P41212 SiO2(100) on Ia-3 Sc2O3(110); r2SCAN+rVV10 with HSE06 band edges; valence band offset of SiO₂ with respect to Sc₂O₃: -0.887 eV; conduction band offset of SiO₂ with respect to Sc₂O₃: 0.983 eV
RbGeNbS5 (P-1); r2SCAN+rVV10; Ge–S nearest-neighbor distance: 2.19 angstrom; Nb–S nearest-neighbor distance: 2.28 angstrom; Rb–S nearest-neighbor distance: 3.39 angstrom
I4/mmm In(001) on Fm-3m PbS(100); r2SCAN+rVV10; shortest nearest-neighbour distance across the interface: 2.74 angstrom
orthorhombic Ca₂O₄Ti (Fddd), T/K = 600; DFT (r2SCAN); median phonon mean free path for heat conduction: 9.1 nm; median heat-carrier speed: 3.5 km s⁻¹; median lifetime of the phonons responsible for heat conduction: 2.2 ps
tetragonal HNSr (I4mm), (110)-oriented surface, film 10.6 angstroms in thickness; DFT-PBEsol (remark: doubtful: the cell isn't fully relaxed); surface formation energy: 0.24 J/m^2
SrGa2As2 (P2/m), As vacancy, site 2n at 0.24 0.5 0.02, in the growth that favours it most; r2SCAN with HSE06 band edges; ΔE_f(q = -1) with the Fermi energy at the VBM: 2.59 eV; ΔE_f(q = -3) with the Fermi energy at the VBM: 4.11 eV
rhombohedral LiNbO₃ (R3c), +2% equibiaxial strain in (0001); PET-OMat-S (machine-learned potential); E(ε) − E(0): 5.264 meV atom⁻¹; mean biaxial stress (tension positive): 3.600 GPa
monoclinic Ge₅Si₁₁ (Cm), (001)-oriented surface, terminated by a half-occupied layer of Ge over Ge and Ge, from the bulk band edges; hybrid DFT (HSE06); surface ionisation energy: 4.86 eV
cubic AlFeIrTi (F4̄3m), T/K = 600; DFT (r2SCAN); κ_ph: 13 W m⁻¹ K⁻¹; k_L (no isotope scattering): 13 W m⁻¹ K⁻¹; polycrystalline lattice thermal conductivity (100 nm grain size): 8.4 W m⁻¹ K⁻¹; lattice heat diffusivity: 4.2 mm²/s; constant-volume heat capacity: 3.05 MJ/(m³ K); heat-capacity-weighted anharmonic linewidth (% of frequency): 0.62
tetragonal BeK₂S₄Sn (I4̄); r2SCAN+rVV10 shifted to the HSE06 gap; long-wavelength index of refraction: 2.16; ε_∞: 4.67; optical constant n at 589 nm: 2.27; birefringence Δn at long wavelengths: 0.127; birefringence Δn at 589 nm: 0.137; Abbe's number: 14
tetragonal PPd₄ (I4₁/a); DFT (r2SCAN); Re ε_r at 633 nm wavelength: -8.1; optical dielectric constant (imaginary part, 633 nm): 16
Cs2RbPaS4 (P2/m); r2SCAN+rVV10; energy separation between the two highest valence bands: 0.32 eV